Formula; Symmetry; Theory; Cell volume V [Å³]; Number of formula units Z
Pt4Cu3Sn; I4/mmm; r²SCAN; 230.6; 2
Li2PdH4; I4/mmm; GGA-PBEsol; 128.3; 2